Simulation summary

GFN1-xTB (tight binding) run on fluorite-type CoSi₂ (space group Fm-3m, No. 225) finished: unit cell volume = 164.1 Å³, number of formula units Z = 4